Sc3ZrPd4 [R-3m]; r²SCAN; K_0 121 GPa
Cs3ZnCl5 (cesium zinc chloride) [#140]; r2SCAN+rVV10; electron occupation of the 5p subshell per cesium atom 6.0; centroid of the occupied Cs 5p PDOS (E_VBM = 0) -6.20 eV; electron occupation of the 3d subshell per zinc atom 10; centroid of the occupied Zn 3d PDOS (E_VBM = 0) -5.12 eV; electron occupation of the 3p subshell per chlorine atom 5.7; centroid of the occupied Cl 3p PDOS (E_VBM = 0) -1.23 eV